Computed values

iron rhodium (Pmma, no. 51) by PBEsol (remark: not the ground state; doubtful) -> Fermi velocity averaged over the Fermi surface 2.391 10⁵ m/s